{"compound": "Cd2ZnTe3", "space_group": "Cc", "system": "Na on Cd's site", "method": "a hydrogen-like model (on r2SCAN+rVV10's band mass)", "remark": "a hydrogen-like estimate", "defect's deepest level, from the nearer band edge [eV]": 0.05, "dopant acceptor level above the valence-band top [eV]": 0.05}
{"compound": "NaAgSnTe2", "space_group": "P4/nmm", "system": "interstitial H", "method": "r2SCAN+rVV10, against HSE06's band edges", "defect's deepest level, from the nearer band edge [eV]": 0.25, "defect's donor level, below the conduction-band bottom [eV]": 0.63, "defect's acceptor level, above the valence-band top [eV]": 0.25, "formation energy of interstitial H⁺ at the valence-band top [eV]": 1.57}